Simulation summary

Sc3SbS6 (P-3) by r2SCAN+rVV10 → net moment per formula unit 0.00 μB
NiTl2I4Br2 (C2/m) by r2SCAN+U+rVV10 → net moment per formula unit 0.00 μB
Hf2BCl2 (P63/mmc) by r2SCAN+rVV10 → net moment per formula unit 0.00 μB
MnInBr3 (R3m) by GGA-PBE (remark: not the ground state) → net moment per formula unit 5.0 μB